Q: What does MACE-MPA-0 (machine-learned potential) give for Sc6Ru5 (space group Immm)?
A: The conventional cell volume (Z = 2) is 394.6 Å³.

Task: estimate the r2SCAN result for TlHoF6 (space group R-3).
Answer: volume of the conventional unit cell (hexagonal axes, 24 atoms) 456.2 Å³

Q: What does PET-OMat-S (machine-learned potential) give for ZnGa2GeN4 (space group I-42m)?
A: The unit cell volume is 187.7 Å³ and the number of atoms in the cell is 16.

Task: estimate the r2SCAN result for Tl2PtCl6 (space group Fm-3m).
Answer: conventional cell volume 954.0 Å³ and number of atoms in the cell 36

Task: estimate the r2SCAN+rVV10 result for Mg2Pb2S3Se (space group R3m).
Answer: unit cell volume (hexagonal axes, 24 atoms) 685.0 Å³

Q: What does PBE give for rutile-type TaO2?
A: The conventional cell volume is 71.83 Å³ and the number of formula units Z is 2.

Q: What does r2SCAN give for La3As2S (space group Immm)?
A: The cell volume (12 atoms) is 341.3 Å³.

Task: estimate the r2SCAN+rVV10 result for Cs2Ag2ThS4 (space group C2/m).
Answer: unit cell volume (Z = 2) 497.2 Å³